Within GGA-PBEsol, a neutral molybdenum-site vacancy (VMo) (site 1 of 3) in Mo7Cr (space group R-3m) (32-atom supercell) is found to have a density of states N(E) averaged over approximately EF ± 0.4 eV of 0.712 states/eV per atom. Within GGA-PBEsol, BaPtIn5 (space group P4/mmm) is found to have a density of states N(E) averaged over approximately EF ± 0.2 eV of 0.380 states/eV per atom, a polycrystalline shear modulus in the Voigt-Reuss-Hill approximation of 32.05 GPa, an E_VRH of 80.91 GPa, a second-order elastic constant C11 of 112.7 GPa, a second-order elastic constant C12 of 29.06 GPa and a second-order elastic constant C13 of 34.70 GPa.